Computed values

Mn2P in P4/nmm was studied in r2SCAN (remark: not the ground state; doubtful), where its lowest optical phonon frequency at Γ (imaginary shown as negative) equals 97.01 cm^-1.